Q: What does r2SCAN+rVV10 give for silicon boron oxynitride glass (Si₀.₆₁B₀.₃₉O₁.₀₅₈N₀.₄₉₈) (remark: a learned potential made the glass)?
A: The density ρ is 2.302 g/cm3, the Young's modulus E is 89.445 GPa, the average cation CN is 3.570, the mean bond distance is 1.583 Å and the formation energy E_f is -2.133 eV atom⁻¹.

Q: What does DFT (r2SCAN) give for Ni₄Mn₁₂TaTi₃Zr₄ (R3, rhombohedral)?
A: The density ρ is 7.35 g/cm3, the energy relative to competing phases is 54 meV atom⁻¹, the E_coh per atom is 4.44 eV atom⁻¹ and the D(E_F) is 0.79 per eV per atom.

Q: What does r2SCAN+rVV10 give for MgGeSe3 (P21/m)?
A: The density ρ is 4.27 g/cm3.

Q: What does r2SCAN+rVV10 give for Al₀.₇₅Ba₀.₂Si₀.₀₅Ox glass (remark: a learned potential made the glass)?
A: The density ρ is 3.592 g/cm3, the Young's modulus E is 91.084 GPa, the average cation CN is 4.912, the mean bond distance is 2.102 Å and the formation energy E_f is -3.233 eV atom⁻¹.

Task: estimate the r2SCAN+U result for Tm2Cr2O7 (P21).
Answer: density ρ 6.61 g/cm3 and energy relative to competing phases 86 meV atom⁻¹

Q: What does DFT (PBEsol) give for Zn₂CdMg₃S₆ (Cm, monoclinic)?
A: The density ρ is 3.234 g/cm3, the avg. NN distance r_NN is 2.380 Å, the a-axis lattice constant is 14.57 Å, the length of lattice vector b is 3.943 Å, the unit-cell parameter c is 9.418 Å and the β (conventional cell) is 105.2 deg.

Task: estimate the DFT (r2SCAN) result for TaMoC (Pnma).
Answer: density ρ 12.27 g/cm3, energy relative to competing phases 24 meV atom⁻¹, E_coh per atom 7.51 eV atom⁻¹ and D(E_F) 0.43 per eV per atom

Q: What does DFT (r2SCAN) give for Cd₂Cu (Fddd, orthorhombic)?
A: The density ρ is 8.89 g/cm3, the energy relative to competing phases is 16 meV atom⁻¹, the E_coh per atom is 2.00 eV atom⁻¹ and the D(E_F) is 0.23 per eV per atom.